Simulation summary

Q: What does DFT-PBE give for GdAgS<sub>2</sub> [R3m] (remark: another spin order may be lower)?
A: The net moment per formula unit is 7.0 μB.

Task: estimate the DFT-r2SCAN result for Ba<sub>3</sub>V<sub>2</sub>Si<sub>4</sub>O<sub>14</sub> [C2] (remark: another spin order may be lower).
Answer: net moment per formula unit 4.00 μB

Task: estimate the r2SCAN+rVV10 result for Cs<sub>3</sub>PtH [Pm-3m].
Answer: net moment per formula unit 0.00 μB

Q: What does DFT-r2SCAN give for Ca15Ge7Si2O32 [P1]?
A: The net moment per formula unit is 0.00 μB.

Task: estimate the PBE+U result for Ni<sub>2</sub>Sn<sub>2</sub>O<sub>7</sub> [Fd-3m] (remark: another spin order may be lower).
Answer: net moment per formula unit 2.00 μB

Task: estimate the DFT-PBE result for In2SeS [R-3m].
Answer: net moment per formula unit 0.00 μB

Q: What does DFT-r2SCAN give for DyNiIn2 [Cmcm] (remark: another spin order may be lower)?
A: The net moment per formula unit is 4.98 μB.

Q: What does DFT-HSE06 give for MnCoPd<sub>2</sub>Pt<sub>8</sub> [I4mm] (remark: another spin order may be lower)?
A: The net moment per formula unit is 5.16 μB.

Q: What does DFT-r2SCAN give for MgCuSb [Pnma]?
A: The net moment per formula unit is 0.00 μB.

Q: What does rVV10 give for Co<sub>2</sub>Cu<sub>2</sub>Al [Imm2] (remark: another spin order may be lower)?
A: The net moment per formula unit is 2.50 μB.

Task: estimate the DFT-r2SCAN result for K2Zn(CO3)2 [R-3m].
Answer: net moment per formula unit 0.00 μB

Task: estimate the DFT-PBEsol result for Mg<sub>21</sub>Ta<sub>10</sub>N<sub>30</sub> [Cm].
Answer: net moment per formula unit 0.00 μB